First-principles data

Within SevenNet-0 (machine-learned potential), LiCaCO3F in P-6m2 is found to have a unit cell volume (7 atoms) of 93.66 Å³ and a volume per atom of 13.38 Å³.